Computed values

* VW [Pm-3m, no. 221]: PET-OMAD-S (machine-learned potential) average linear CTE at 300 K 6.263 10⁻⁶/K, overall Grueneisen parameter (T = 300 K) 1.644, isobaric heat capacity C_p at T = 300 K 46.38 J/(mol K), entropy at 298.15 K 58.98 J/(mol K)
* Pd2Ga [Pnma]: PBEsol, quasi-harmonic to first order, at constant pressure, with the electrons' part, if any heat capacity at constant pressure at 300 K by PBEsol 74.1 J/(mol K)